First-principles data

[r²SCAN] HgCrIO6 in P312: mean Bader charge (Hg) = 1.27 e, mean Bader charge (Cr) = 1.89 e, mean Bader charge (I) = 3.54 e, mean Bader charge (O) = -1.12 e